We ran DFT (r2SCAN) on Mn1 S4 Sn2 (No. 65) and found that its cell volume per atom is 22.5 Å^3/atom.
When ordered GeSe0.5S0.5 (No. 26) is calculated with DFT (r2SCAN), the single-axis r.m.s. amplitude of vibration of S at 0 K is 5.5 pm, the single-axis r.m.s. amplitude of vibration of S at 300 K is 11.6 pm, the single-axis r.m.s. amplitude of vibration of Ge at 0 K is 4.9 pm, the single-axis r.m.s. amplitude of vibration of Ge at 300 K is 12.1 pm, the single-axis r.m.s. amplitude of vibration of Se at 0 K is 4.5 pm and the single-axis r.m.s. amplitude of vibration of Se at 300 K is 11.3 pm.
We ran DFT (r2SCAN) on Au4 Pd3 Y1 (No. 139) and found that its real part of the relative permittivity at 633 nm is 0.51 and its imaginary part of the dielectric function at 633 nm is 18.
We ran DFT (r2SCAN) on Ba4 Hf1 O6 (No. 167) and found that its max. phonon frequency is 587 cm-1, its mean vibrational frequency is 228 cm-1, its Debye temperature from the mean phonon frequency is 438 K, its largest frequency gap in the phonon band structure is 70 cm-1, its vibrational energy at 0 K is 42.4 meV/atom and its c_V(298 K) is 0.293 J/(g K).
When HfCoNiPt (Pmmm) is calculated with DFT (r2SCAN), the optical reflectivity R at 450 nm is 59 %, the optical reflectivity R at 550 nm is 60 %, the optical reflectivity R at 633 nm is 59 % and the optical reflectivity R at 650 nm is 58 %.
We ran DFT (r2SCAN) on Ni1 P1 W1 (No. 189) and found that its crystallographic density D_x is 12.45 g/cm^3, its signed distance to the hull of all other phases (positive above) is 52 meV/atom, its cohesion energy is 5.69 eV atom⁻¹ and its DOS(E_F) is 0.80 per eV per atom.
When ordered LaNi2Sb1.5As0.5 (No. 115) is calculated with DFT (r2SCAN), the plasma frequency is 3.56 eV, the Fermi-surface rms average of v_F is 5.14 ×10⁵ m/s, the ρ_0λ product is 21.0 ×10⁻¹⁶ Ω m², the ω_p,min is 2.50 eV, the maximum plasma frequency is 3.98 eV and the resistivity scaling figure of merit ρλ for the best axis is 16.6 ×10⁻¹⁶ Ω m².
When Ga2 Pt4 Y1 (No. 136) is calculated with DFT (r2SCAN), the g(E_F) is 0.32 per eV per atom.
We ran r²SCAN+rVV10 on S2 Sb2 Se1(0001) surface (No. 166) (S-terminated, with Sb beneath) and found that its Δz of surface S (positive away from the slab center) is 0.00 angstrom.
When Ca1 Mn1 O1 Se1 (No. 62) is calculated with DFT (r2SCAN), the first-neighbor distance r(Mn–O) is 1.95 angstrom, the first-neighbor distance r(Ca–O) is 2.30 angstrom and the first-neighbor distance r(Mn–Se) is 2.58 angstrom.
When NaScAs2O7 (C2) is calculated with DFT (r2SCAN), the F_vib(50 K) is 73 meV/atom, the F_vib(100 K) is 71 meV/atom, the F_vib(200 K) is 61 meV/atom, the F_vib(298 K) is 44 meV/atom, the F_vib(600 K) is -44 meV/atom and the F_vib(1000 K) is -214 meV/atom.
We ran HSE06+D3 on C10H4N2S2 (No. 2) (-1% biaxial strain in the (010) plane) and found that its computed band-gap energy is 2.64 eV.
When Bi3 La1 Rh1 (No. 57) is calculated with r²SCAN+rVV10, the average QTAIM atomic volume of La is 23.6 Å^3, the average QTAIM atomic volume of Rh is 19.4 Å^3 and the average QTAIM atomic volume of Bi is 30.9 Å^3.
When Cl8 Mg1 Na2 Pu1 (No. 10) is calculated with r²SCAN+rVV10, the magnetization M is 0.33 μB per atom.
When pyrite-type platinum diantimonide (No. 205) is calculated with DFT (r2SCAN), the Fermi-level DOS projected onto Pt 5d orbitals (per eV per Pt atom) is 0.029, the Fermi-level DOS projected onto Sb 5s orbitals (per eV per Sb atom) is 0.007 and the Fermi-level DOS projected onto Sb 5p orbitals (per eV per Sb atom) is 0.041.
When CsKSeF6 (P312) is calculated with DFT (r2SCAN), the electron band mass is 2.47 m_0.
When Pb1 Pd1 Ti1 (No. 216) is calculated with MACE-MPA-0 (machine-learned potential), the enthalpy of formation is -0.26 eV atom⁻¹.
We ran optB86b-vdW on Ruddlesden-Popper Sr3Fe2O6 (+4.5% shear strain between [001] and [110]) (remark: not the ground state) and found that its magnetization M is 0.76 μB per atom.
When BaPdAuZn (R3m) is calculated with DFT (r2SCAN), the computed band-gap energy is 0.00 eV.
We ran DFT (r2SCAN) on Hf2 Sn1 Ta1 (No. 123) and found that its Hf 5d electron count per atom (filled states) is 3.1, its normalized first moment of the occupied Hf 5d projected density of states about E_F is -1.83 eV, its Ta 5d electron count per atom (filled states) is 4.1, its normalized first moment of the occupied Ta 5d projected density of states about E_F is -1.34 eV, its Sn 5s electron count per atom (filled states) is 1.3 and its normalized first moment of the occupied Sn 5s projected density of states about E_F is -8.18 eV.
When Be1 Te2 Zn1 (No. 26) is calculated with r²SCAN and r²SCAN+rVV10 (remark: signs depend on the cell's orientation), the linear electrooptic coefficient r33 (electronic only) is -2.46 pm/V, the linear electrooptic coefficient r23 (electronic only) is 0.87 pm/V, the linear electrooptic coefficient r51 (electronic only) is 0.76 pm/V, the linear electrooptic coefficient r42 (electronic only) is 0.85 pm/V and the linear electrooptic coefficient r13 (electronic only) is 0.78 pm/V.
We ran DFT (r2SCAN) on Hf1 Ir3 Y2 (No. 123) and found that its shear modulus is 55.0 GPa, its tensile modulus is 148 GPa, its transverse contraction ratio is 0.34, its crystallographic density D_x is 13.5 g/cm^3, its bulk modulus −V(∂P/∂V) is 157 GPa and its Ranganathan–Ostoja-Starzewski anisotropy index is 0.08.
When the point defect H_i in Bi1 Mg1 Sb1 Sr2 (No. 36) is calculated with r²SCAN+rVV10 with HSE06 band edges, the trap level E_t − E_v (1−/1+) is 0.32 eV and the trap depth E_c − E_t (1−/1+) is 0.85 eV.
When hafnium pyrovanadate (No. 205) is calculated with DFT (r2SCAN), the computed band-gap energy is 3.05 eV.
We ran LDA+U on fluorite titanium dioxide (No. 225) (remark: without LO-TO splitting) and found that its highest optical phonon frequency at Γ is 595 cm-1. As measured, TiO2 (rutile, P42/mnm) has a highest zone-centre phonon of 24.78 THz, or 826.6 cm⁻¹ (B2g mode, Raman scattering).
When Ag3 Au12 Ni1 (No. 123) is calculated with DFT (r2SCAN), the average QTAIM atomic volume of Ni is 11.6 Å^3, the average QTAIM atomic volume of Ag is 15.1 Å^3 and the average QTAIM atomic volume of Au is 18.0 Å^3.
We ran r²SCAN+SOC on Bi1 Pd5 (No. 67) (+0.75% uniaxial strain along [100]) and found that its computed band-gap energy is 0.00 eV.
We ran r²SCAN+rVV10 on amorphous (B0.45Al0.32Y0.23)2O3 (remark: a learned potential made the glass) and found that its harmonic specific heat at 500 K is 0.851 J/(g K) and its harmonic specific heat at 600 K is 0.904 J/(g K).
We ran DFT (r2SCAN) on F12 Mg3 Np1 Rb2 (No. 166) and found that its J_s is 0.14 T.
When double perovskite Ca2InTaO6(010) surface is calculated with r²SCAN+rVV10, the surface energy σ is 1.61 J m⁻².
When C1 Ge2 Sc2 Ti2 (No. 139) is calculated with DFT (r2SCAN), the interband ε_2 at 0.5 eV is 27, the interband ε_2 at 0.75 eV is 23, the interband ε_2 at 1 eV is 20, the interband ε_2 at 1.25 eV is 21, the interband ε_2 at 1.5 eV is 20 and the interband ε_2 at 2 eV is 17.
We ran r²SCAN + SOC on holes in AgCuAl2Se4 (I-42m) (remark: The undoped crystal's own electrons and holes change the coefficient by 10 μV/K or more up to 10¹⁸ per cm³ at 900 K, and the second set's often at heavier doping and lower temperature too. Those values hang on the gap, and on giving electrons and holes the same relaxation time. r2SCAN usually makes a gap too narrow. HSE06 gives these bands a gap of 1.68 eV) and found that its peak relaxation-time-normalized power factor at 300 K with S at least 100 μV K⁻¹ in absolute value is 10 ×10¹⁰ W/(m K² s).